At the PBEsol level, TiNbRu4Al2 in R-3m shows a unit-cell volume (hexagonal axes, 24 atoms) of 336.5 Å³.
At the r2SCANh level, Pa2Ba2O7 in Fd-3m, cubic shows a unit-cell volume of 1554 Å³ and a number of atoms in the cell of 88.
According to r2SCAN, PaRb3Ge2O8 in P-3m1, trigonal has a unit-cell volume (14 atoms) of 252.4 Å³.
At the PBEsol level, LaYO3 in P21/m shows a unit-cell volume (10 atoms) of 145.6 Å³.
At the r2SCAN+rVV10 level, Cs2Se2 in Immm, orthorhombic shows a unit-cell volume (8 atoms) of 376.2 Å³.
At the PBEsol level, NaCsH2 in R-3m, rhombohedral shows a unit-cell volume (hexagonal axes) of 254.9 Å³ and a number of formula units Z of 3.
According to BEEF-vdW, Pd3Lu in Pm-3m, cubic has a unit-cell volume (4 atoms) of 70.08 Å³.
At the r2SCAN+rVV10 level, ZnCa4O5 in I4, tetragonal shows a unit-cell volume (Z = 2) of 257.8 Å³.
According to PBE, MoKCsF6 in F-43m, cubic has a unit-cell volume of 751.6 Å³ and a number of atoms in the cell of 36.
According to MACE-MPA-0 (machine-learned potential), PbSr4TeSe4 in I4/m, tetragonal has a unit-cell volume of 646.1 Å³ and a number of atoms in the cell of 20.
According to r2SCAN, ScGaAl in P4/nmm has a unit-cell volume (6 atoms) of 109.4 Å³.
According to r2SCAN+rVV10, RhCrSe4 in C2/m, monoclinic has a unit-cell volume (Z = 2) of 237.8 Å³.